Simulation summary

compound	space group	system	theory	remark	result
Rb2TiOs3O12	C2	-	r2SCAN meta-GGA	-	formation energy -1.7 eV atom⁻¹
h-YInO3(11-20) surface	-	outermost layer O, subsurface 2 O, 3 In, 2 O, O and Y6O6	r2SCAN meta-GGA	-	energy of occupied surface states above the valence band maximum 0.14 eV; direction-averaged surface stress (tensile positive) 1.2 N/m
ZrSn3S5Se3	R3m	-	optB88-vdW	doubtful: the gap is so narrow that the bands may be inverted	electron effective mass 0.23 m₀
beta-Ga2O3	C2/m	Ge_Ga-O_i pair	r2SCAN meta-GGA	-	E(2+/1+) - E_VBM 0.12 eV; E(1+/1-) - E_VBM 1.75 eV
BaCo2O3	Fdd2	-	r²SCANh	-	calculated band gap 2.9 eV
YZn6Ga6	Immm	-	r2SCAN meta-GGA	-	electron occupation of the 4p subshell per gallium atom 2.6; occupied Ga 4p band centre relative to E_F -4.09 eV
ScAg3In	Cmcm	-	r2SCAN meta-GGA	-	stiffness coefficient c11 174 GPa; stiffness coefficient c12 81.6 GPa; stiffness coefficient c13 41.1 GPa; stiffness coefficient c22 126 GPa; stiffness coefficient c23 80.6 GPa; stiffness coefficient c33 160 GPa
MnSn4Te5(100) surface	I4	outermost layer Te, subsurface Sn, from the bulk band edges	HSE06 hybrid DFT	-	conduction band minimum below the vacuum level 3.8 eV
a-Hf0.57Al0.43O0.714N0.714	-	-	r²SCAN+rVV10	a learned potential made the glass	volumetric mass density 7.48 g cm⁻³
Ti4CrCo10Ge5	R-3m	-	r2SCAN meta-GGA	-	average volume per atom 12 Å^3/atom
Pb3ZnSTe3	Amm2	-	PET-OMAD-S (machine-learned potential)	-	bulk modulus 34 GPa
Au2ZnGeTe4	I-4	-	DFT (PBEsol)	-	min. optical phonon freq. at Γ (imag. as negative) 23.83 1/cm; mean phonon thermal conductivity κ_ph at a temperature of 300 K 0.771 W/(m K); in-plane (⊥ c) lattice thermal conductivity at room temperature 0.789 W/(m K); average κ_L at room temperature (isotopically pure) 0.775 W/(m K)